compound, space group, case, functional, remark, result
ordered HgGe0.5Si0.5P2, "I-4, tetragonal", -, DFT (r2SCAN), -, ρ 5.98 g cm⁻³; E_compound − E_competing phases 5 meV per atom; energy of cohesion 2.94 eV per atom
RuScAg2O5, "I4mm, tetragonal", -, DFT (r2SCAN), -, net spin moment 0.00 μB/atom
VTaO5, "P4/n, tetragonal", mobile electrons, HSE06+SOC, -, thermoelectric power (TEP) at 600 K with doping of 1e+18 per cubic centimetre -657 uV/K; thermoelectric power (TEP) at 600 K with doping of 1e+19 per cubic centimetre -459 uV/K; thermoelectric power (TEP) at 600 K with doping of 1e+20 per cubic centimetre -265 uV/K; thermoelectric power (TEP) at 600 K with doping of 1e+21 per cubic centimetre -91 uV/K
CuTa4Te4Se4, "F-43m, cubic", "neutral selenium-on-tellurium antisite, calculated in a cell of 52 atoms", DFT-PBEsol, -, N(E) within ~0.4 eV of EF 0.653 states/eV per atom
In3Ni2Ba2, "C2/m, monoclinic", -, DFT (r2SCAN), -, elastic constant C44 36.6 GPa; elastic constant C55 19.6 GPa; elastic constant C66 18.0 GPa; elastic constant C15 -4.3 GPa; elastic constant C25 1.9 GPa; elastic constant C35 9.0 GPa
NiInB2O6, "P-1, triclinic", -, r²SCAN+U, -, elastic constant C24 12.7 GPa; elastic constant C25 -12.7 GPa; elastic constant C26 4.2 GPa; elastic constant C34 -6.6 GPa; elastic constant C35 1.1 GPa; elastic constant C36 0.2 GPa
BiAg3F6, "P21/c, monoclinic", -, DFT (r2SCAN), -, elastic constant C46 0.2 GPa
La3Pt2Ga4, C2/m, -, DFT (r2SCAN), -, optical absorption per unit volume of a small spherical particle in water between 400 and 700 nm 20 μm²/μm³; optical absorption per unit volume of a small spherical particle in water between 700 and 1350 nm 5.4 μm²/μm³
InPt2Si2, "C2/m, monoclinic", -, DFT (r2SCAN), -, CIE L* 77; CIE 1976 a* coordinate -3; b* (CIELAB color) 1; CIELAB chroma 3
UMgSr2O6, "P21/c, monoclinic", -, DFT (r2SCAN), -, bulk elastic modulus 120 GPa
V6AlSn, P3, -, PET-MAD-S 1.6 (machine-learned potential), -, bulk elastic modulus 155 GPa
AuTi4SiN2, "P-6m2, hexagonal", -, DFT (r2SCAN), -, electric field gradient (EFG) Vzz at silicon nuclei -7.74 ×10²¹ V/m²; silicon electric field gradient (EFG) asymmetry parameter 0.00; electric field gradient (EFG) Vzz at nitrogen nuclei -0.11 ×10²¹ V/m²; nitrogen electric field gradient (EFG) asymmetry parameter 0.00; unsigned quadrupole coupling constant (QCC) of N 0.052 MHz; highest nuclear quadrupole resonance frequency of nitrogen 0.039 MHz
C14H13ClCuN2O6, "P-1, triclinic", -, r²SCAN+rVV10, -, number of electrons in occupied 2p states per C atom 2.6; normalized first moment of the occupied C 2p projected density of states about the VBM -5.42 eV; number of electrons in occupied 2p states per O atom 4.7; normalized first moment of the occupied O 2p projected density of states about the VBM -3.91 eV; number of electrons in occupied 3p states per Cl atom 5.6; normalized first moment of the occupied Cl 3p projected density of states about the VBM -1.45 eV
L1₂-ordered AgPd3, -, "(001)-plane biaxial strain: -2.25%, cell clamped out of plane", DFT (LDA), doubtful, mean Fermi velocity ⟨vF⟩ 3.178 10⁵ m/s
AuKPSe2S, "C2/m, monoclinic", -, r²SCAN+SOC, -, valence-band spin splitting Δv 0.00 meV; linear-in-k valence-band spin-splitting parameter 0.00 eV Å; conduction-band spin splitting 0.00 meV; spin-splitting coefficient αCB 0.00 eV Å
Cu2SiS3, Cmc21, -, DFT (r2SCAN), -, vib. free energy (50 K) 45 meV per atom; vib. free energy (100 K) 42 meV per atom; vib. free energy (200 K) 27 meV per atom; vib. free energy (298 K) 3 meV per atom; vib. free energy (600 K) -112 meV per atom; vib. free energy (1000 K) -321 meV per atom